{"compound": "Sc2ZrGaC", "space_group": "P4/mmm", "method": "HISS", "unit cell volume [Å³]": 88.36, "number of formula units Z": 1}
{"compound": "ZnIn₂GeO₆", "space_group": "R3̄", "method": "PET-OMat-S+D3(BJ) (machine-learned potential)", "unit cell volume (hexagonal axes) [Å³]": 339.8, "number of atoms in the cell": 30}
{"compound": "LuBiCl6", "space_group": "Amm2", "method": "r2SCAN meta-GGA", "volume of the unit cell [Å³]": 404.2, "number of atoms in the cell": 16, "volume per atom [Å³]": 25.26}
{"compound": "TiSeTe", "space_group": "P3̄m1", "method": "BEEF-vdW", "volume of the unit cell (Z = 2) [Å³]": 154.2}
{"compound": "vacancy-ordered double perovskite Rb2TiCl6", "space_group": "Fm-3m", "method": "PET-OMat-S (machine-learned potential)", "volume of the unit cell [Å³]": 1077, "number of atoms in the cell": 36}
{"compound": "RbKBaSnI₆", "space_group": "R3", "method": "r2SCAN meta-GGA", "unit cell volume (hexagonal axes) [Å³]": 1510, "number of formula units Z": 3}
{"compound": "V2Fe4BeZn", "space_group": "R-3m", "method": "DFT (PBEsol)", "unit cell volume (hexagonal axes, Z = 3) [Å³]": 255.4}
{"compound": "HgCl₂", "space_group": "Pnma", "method": "HSE06 hybrid DFT", "unit cell volume (Z = 4) [Å³]": 383.3}
{"compound": "BaPtIn", "space_group": "P2₁3", "method": "r2SCAN meta-GGA", "unit-cell volume [Å³]": 375.1, "number of atoms in the cell": 12}
{"compound": "Fe₆CoPt₂Mn", "space_group": "P4mm", "method": "SevenNet-0 (machine-learned potential)", "conventional cell volume (10 atoms) [Å³]": 123.6}
{"compound": "CuAgCdSiS₂Te₂", "space_group": "C2", "method": "LDA+U", "volume of the conventional unit cell [Å³]": 376.0, "number of formula units Z": 2}
{"compound": "Cd₃Be₂SSe₄", "space_group": "R3m", "method": "SevenNet-l3i5 (machine-learned potential)", "cell volume V (hexagonal axes, 30 atoms) [Å³]": 720.8}
{"compound": "TiCr₃Ge₂C₂", "space_group": "P3m1", "method": "r2SCAN meta-GGA", "volume of the unit cell (Z = 1) [Å³]": 98.32}
{"compound": "Zr₃AsTe₃", "space_group": "P3m1", "method": "r2SCAN+rVV10", "unit cell volume (Z = 1) [Å³]": 180.9, "volume per atom [Å³]": 25.84}
{"compound": "ZnNi₄O₅", "space_group": "C2/m", "method": "r2SCAN+U", "unit cell volume (20 atoms) [Å³]": 185.2}
{"compound": "Au₂AgSn", "space_group": "P6̄m2", "method": "PET-OMAD-S (machine-learned potential)", "cell volume (Z = 1) [Å³]": 84.55}
{"compound": "Ba₂MgCu", "space_group": "R3m", "method": "optB88-vdW", "cell volume V (hexagonal axes) [Å³]": 476.4, "number of atoms in the cell": 12}
{"compound": "K₃NaTa₄O₁₂", "space_group": "R3m", "method": "r2SCAN meta-GGA", "cell volume V (hexagonal axes) [Å³]": 756.6, "number of formula units Z": 3}
{"compound": "BaSrCu₄O₄", "space_group": "I4̄m2", "method": "rigid-ion Morse (force field)", "remark": "doubtful: it relaxed to a cell whose proportions differ from the given one's by over 8%", "unit cell volume [Å³]": 298.2, "number of formula units Z": 2}
{"compound": "PdSnS", "space_group": "Pca21", "method": "r2SCAN meta-GGA", "volume of the unit cell (12 atoms) [Å³]": 235.5}
{"compound": "Sr₁₂AgPt₃", "space_group": "R3̄", "method": "DFT (PBEsol)", "volume of the conventional unit cell (hexagonal axes) [Å³]": 2006, "number of atoms in the cell": 48}
{"compound": "NiScAlS₄", "space_group": "P2₁/m", "method": "r2SCAN+rVV10", "unit cell volume [Å³]": 285.5, "number of formula units Z": 2}
{"compound": "Mg2SeS", "space_group": "P-4m2", "method": "r2SCAN meta-GGA", "unit cell volume [Å³]": 97.27, "number of formula units Z": 1}
{"compound": "Ba₄PbO₅", "space_group": "I4/mmm", "method": "DFT (PBEsol)", "unit cell volume [Å³]": 405.3, "number of atoms in the cell": 20}
{"compound": "TiSnSe₄", "space_group": "C2/m", "method": "PBE+D3(BJ)", "unit cell volume [Å³]": 278.1, "number of atoms in the cell": 12}
{"compound": "stannite Cu2HgGeTe4", "space_group": "I-42m", "method": "DFT (PBEsol)", "volume of the unit cell [Å³]": 447.4, "number of formula units Z": 2}
{"compound": "V₄W", "space_group": "R3̄m", "method": "DFT (PBEsol)", "conventional cell volume (hexagonal axes) [Å³]": 203.6, "number of formula units Z": 3}
{"compound": "TaNb₃Mo₃Pt", "space_group": "Pmmm", "method": "HSE06 hybrid DFT", "cell volume (Z = 1) [Å³]": 131.8}
{"compound": "Ca5Se4Te", "space_group": "I4/m", "method": "r2SCAN meta-GGA", "conventional cell volume [Å³]": 548.2, "number of atoms in the cell": 20}
{"compound": "Y₅S₆", "space_group": "C2/m", "method": "DFT (PBEsol)", "conventional cell volume (Z = 2) [Å³]": 483.1}
{"compound": "A-site-ordered BaLaMn₂O₆", "method": "r2SCAN meta-GGA", "cell volume V (Z = 1) [Å³]": 118.5, "volume per atom [Å³]": 11.85}
{"compound": "wurtzite-derived MgGeN₂", "method": "r2SCAN+rVV10", "unit cell volume [Å³]": 186.7, "number of formula units Z": 4}